Within r2SCAN with spin–orbit coupling, free holes in germanium diselenide in Ibam, No. 72 (remark: The undoped crystal's own electrons and holes change the coefficient by 10 μV/K or more up to 10¹⁸ per cm³ at 900 K, and the second set's often at heavier doping and lower temperature too. Those values hang on the gap, and on giving electrons and holes the same relaxation time. r2SCAN usually makes a gap too narrow. HSE06 gives these bands a gap of 1.71 eV) is found to have a Seebeck coefficient at 300 K (doping 1e+18 per cm³) of 557 μV/K, a Seebeck coefficient at 300 K (doping 1e+19 per cm³) of 366 μV/K, a Seebeck coefficient at 300 K (doping 1e+20 per cm³) of 207 μV/K and a Seebeck coefficient at 300 K (doping 1e+21 per cm³) of 93 μV/K.

Electrons as charge carriers in BaZn2(BO3)2 in P2_12_12_1, No. 19 was studied in HSE06 with spin–orbit coupling, where its Seebeck coefficient at 300 K (doping 1e+18 per cm³) equals -397 μV/K, its Seebeck coefficient at 300 K (doping 1e+19 per cm³) equals -207 μV/K and its Seebeck coefficient at 300 K (doping 1e+20 per cm³) equals -64 μV/K.

Free holes in LiSmCu2P2 in P-3m1, No. 164 was studied in HSE, where its Seebeck coefficient at 300 K (doping 1e+18 per cm³) equals -9 μV/K, its Seebeck coefficient at 300 K (doping 1e+19 per cm³) equals -8 μV/K, its Seebeck coefficient at 300 K (doping 1e+20 per cm³) equals -6 μV/K and its Seebeck coefficient at 300 K (doping 1e+21 per cm³) equals 23 μV/K.

Holes in Mg2SnO4 in P4122 was studied in r2SCAN with spin–orbit coupling, where its Seebeck coefficient at 300 K (doping 1e+18 per cm³) equals 687 μV/K, its Seebeck coefficient at 300 K (doping 1e+19 per cm³) equals 489 μV/K, its Seebeck coefficient at 300 K (doping 1e+20 per cm³) equals 293 μV/K and its Seebeck coefficient at 300 K (doping 1e+21 per cm³) equals 118 μV/K.

Within HSE06 with spin–orbit coupling, electrons as charge carriers in AgVF6 in P4_2/mcm, No. 132 (remark: The electrons are so heavy that they may hop rather than move in bands, which the calculation assumes) is found to have a Seebeck coefficient at 300 K (doping 1e+18 per cm³) of -842 μV/K, a Seebeck coefficient at 300 K (doping 1e+19 per cm³) of -644 μV/K, a Seebeck coefficient at 300 K (doping 1e+20 per cm³) of -446 μV/K and a Seebeck coefficient at 300 K (doping 1e+21 per cm³) of -250 μV/K.

Electrons in Rb2PO3F in Pnma was studied in r2SCAN with spin–orbit coupling, where its Seebeck coefficient at 300 K (doping 1e+18 per cm³) equals -401 μV/K, its Seebeck coefficient at 300 K (doping 1e+19 per cm³) equals -210 μV/K and its Seebeck coefficient at 300 K (doping 1e+20 per cm³) equals -66 μV/K.

Free holes in niobium dioxide in I4_1/a, No. 88 was studied in r2SCAN with spin–orbit coupling (remark: The undoped crystal's own electrons and holes change the coefficient by 10 μV/K or more up to 10¹⁹ per cm³ at 600 K and up to 10²⁰ at 900 K, and the second set's often at heavier doping and lower temperature too. Those values, of which some even have their sign reversed, hang on the gap, and on giving electrons and holes the same relaxation time. r2SCAN usually makes a gap too narrow. HSE06 gives these bands a gap of 1.27 eV), where its Seebeck coefficient at 300 K (doping 1e+18 per cm³) equals 729 μV/K, its Seebeck coefficient at 300 K (doping 1e+19 per cm³) equals 531 μV/K, its Seebeck coefficient at 300 K (doping 1e+20 per cm³) equals 333 μV/K and its Seebeck coefficient at 300 K (doping 1e+21 per cm³) equals 136 μV/K.

Free holes in Th3P4-type hafnium(IV) nitride was studied in r2SCAN with spin–orbit coupling, where its Seebeck coefficient at 300 K (doping 1e+18 per cm³) equals 514 μV/K, its Seebeck coefficient at 300 K (doping 1e+19 per cm³) equals 318 μV/K, its Seebeck coefficient at 300 K (doping 1e+20 per cm³) equals 139 μV/K and its Seebeck coefficient at 300 K (doping 1e+21 per cm³) equals 48 μV/K.

Free holes in Na4OBr2 in I4/mmm, No. 139 was studied in HSE06 with spin–orbit coupling (remark: The holes are so heavy that they may hop rather than move in bands, which the calculation assumes), where its Seebeck coefficient at 300 K (doping 1e+18 per cm³) equals 762 μV/K, its Seebeck coefficient at 300 K (doping 1e+19 per cm³) equals 564 μV/K, its Seebeck coefficient at 300 K (doping 1e+20 per cm³) equals 368 μV/K and its Seebeck coefficient at 300 K (doping 1e+21 per cm³) equals 185 μV/K.

Within HSE06 with spin–orbit coupling, electrons in hexagonal Li2O2 in P63/mmc is found to have a Seebeck coefficient at 300 K (doping 1e+18 per cm³) of -531 μV/K, a Seebeck coefficient at 300 K (doping 1e+19 per cm³) of -334 μV/K, a Seebeck coefficient at 300 K (doping 1e+20 per cm³) of -153 μV/K and a Seebeck coefficient at 300 K (doping 1e+21 per cm³) of -43 μV/K.

Free holes in SrIn2N2 in P6_3/mmc, No. 194 was studied in r2SCAN with spin–orbit coupling (remark: The undoped crystal's own electrons and holes change the coefficient by 10 μV/K or more up to 10¹⁹ per cm³ at 900 K, and the second set's often at heavier doping and lower temperature too. Those values hang on the gap, and on giving electrons and holes the same relaxation time. r2SCAN usually makes a gap too narrow. HSE06 gives these bands a gap of 1.12 eV), where its Seebeck coefficient at 300 K (doping 1e+18 per cm³) equals 479 μV/K, its Seebeck coefficient at 300 K (doping 1e+19 per cm³) equals 283 μV/K and its Seebeck coefficient at 300 K (doping 1e+20 per cm³) equals 108 μV/K.

Free holes in InTeSe3 in P2_1/m, No. 11 was studied in HSE06 with spin–orbit coupling, where its Seebeck coefficient at 300 K (doping 1e+18 per cm³) equals 1 μV/K, its Seebeck coefficient at 300 K (doping 1e+19 per cm³) equals 1 μV/K, its Seebeck coefficient at 300 K (doping 1e+20 per cm³) equals 2 μV/K and its Seebeck coefficient at 300 K (doping 1e+21 per cm³) equals 20 μV/K.